Simulation summary

MS1 predicts that MgTiRhIn (space group F-43m, #216) has a cell volume V (Z = 4) of 265.4 Å³.